HSE06 hybrid DFT gives the sulfur-fluorine pair (S_O–Fᵢ) in monoclinic hafnium dioxide in P2₁/c (remark: S_O–F_i can rearrange into a lower defect; F_i can rearrange into a lower defect) a pair binding energy for S_O⁺² + Fᵢ⁻¹ → (S_O-Fᵢ)⁺¹ (energy released on pairing) of 1.97 eV and a pair binding energy for S_O⁰ + Fᵢ⁻¹ → (S_O-Fᵢ)⁻¹ (energy released on pairing) of 0.54 eV. HSE06 hybrid DFT predicts that the palladium-hydrogen pair (Pd_Si–Hᵢ) in elemental silicon has a pair binding energy for Fermi energy at the valence band edge (energy released on pairing) of 0.83 eV, a pair binding energy for Fermi energy at mid-gap (energy released on pairing) of 1.36 eV, a pair binding energy for Fermi energy at the conduction band edge (energy released on pairing) of 1.29 eV and a pair binding energy for neutral defects (energy released on pairing) of 1.73 eV. r2SCAN meta-GGA predicts that the beryllium-vacancy pair (Be_Ga–V_Sb) in gallium(III) antimonide (remark: the host may rearrange around Be_Ga–v_Sb(-2); v_Sb(-1) can rearrange into a lower defect; v_Sb can rearrange into a lower defect) has a pair binding energy for Be_Ga⁻¹ + V_Sb⁻¹ → (Be_Ga-V_Sb)⁻² (energy released on pairing) of 0.11 eV. r2SCAN meta-GGA gives the nitrogen-copper pair (N_O–Cuᵢ) in alpha-quartz silicon dioxide a pair binding energy for N_O⁰ + Cuᵢ⁺² → (N_O-Cuᵢ)⁺² (energy released on pairing) of 0.96 eV, a pair binding energy for N_O⁰ + Cuᵢ⁺¹ → (N_O-Cuᵢ)⁺¹ (energy released on pairing) of 1.58 eV and a pair binding energy for N_O⁻¹ + Cuᵢ⁺¹ → (N_O-Cuᵢ)⁰ (energy released on pairing) of 2.32 eV. HSE06 hybrid DFT gives the tungsten-vacancy pair (W_In–V_In) in bixbyite indium sesquioxide (remark: the host may rearrange around W_In–v_In(+3); v_In(+2) can rearrange into a lower defect; the host may rearrange around v_In(+2)) a pair binding energy for Fermi level at the host's own trapped hole's level (energy released on pairing) of 0.13 eV. HSE06 hybrid DFT predicts that the chlorine-phosphorus pair (Cl_Te–P_Te) in cadmium(II) telluride (remark: the host may rearrange around Cl_Te–P_Te(+2); the host may rearrange around P_Te(+1)) has a pair binding energy for Fermi energy at the valence band edge (energy released on pairing) of 0.15 eV. HSE06 hybrid DFT predicts that the chlorine-hydrogen pair (Cl_S–Hᵢ) in 2H-tungsten disulphide has a pair binding energy for Cl_S⁺¹ + Hᵢ⁺¹ → (Cl_S-Hᵢ)⁺² (energy released on pairing) of -0.28 eV, a pair binding energy for Cl_S⁰ + Hᵢ⁰ → (Cl_S-Hᵢ)⁰ (energy released on pairing) of 1.08 eV and a pair binding energy for Cl_S⁰ + Hᵢ⁻¹ → (Cl_S-Hᵢ)⁻¹ (energy released on pairing) of 0.95 eV. r2SCAN meta-GGA gives C on As's site next to Si on As's site in zinc-blende GaAs in F-43m a pair binding energy for C_As⁻¹ + Si_As⁻¹ → (C_As-Si_As)⁻² (energy released on pairing) of -0.27 eV. HSE06 hybrid DFT gives Hf on Zr's site next to N on O's site in monoclinic ZrO2 in P21/c (remark: Hf_Zr–N_O(+5) may not be converged) a pair binding energy for Fermi level at the host's own trapped hole's level (energy released on pairing) of 0.02 eV. HSE06 hybrid DFT gives the fluorine-nitrogen pair (F_S–N_S) in 2H-molybdenum(IV) sulfide a pair binding energy for F_S⁺¹ + N_S⁻¹ → (F_S-N_S)⁰ (energy released on pairing) of 1.03 eV and a pair binding energy for F_S⁰ + N_S⁻¹ → (F_S-N_S)⁻¹ (energy released on pairing) of 0.47 eV. HSE06 hybrid DFT predicts that the nitrogen-hydrogen pair (N_O–Hᵢ) in hafnium orthosilicate in I4₁/amd (remark: N_O–H_i(+6) may not be converged; the host may rearrange around N_O–H_i(+6); N_O(+5) may not be converged; the host may rearrange around N_O(+5)) has a pair binding energy for N_O⁺⁵ + Hᵢ⁺¹ → (N_O-Hᵢ)⁺⁶ (energy released on pairing) of -1.07 eV. PBE0 gives the beryllium-yttrium pair (Be_Al–Y_Al) in aluminium nitride a pair binding energy for Be_Al⁰ + Y_Al⁰ → (Be_Al-Y_Al)⁰ (energy released on pairing) of 0.28 eV and a pair binding energy for Be_Al⁻¹ + Y_Al⁰ → (Be_Al-Y_Al)⁻¹ (energy released on pairing) of 0.17 eV.